DFT results

[r2SCAN] Co2YB6 (Cmmm, no. 65): unit cell volume (18 atoms) = 159.8 Å³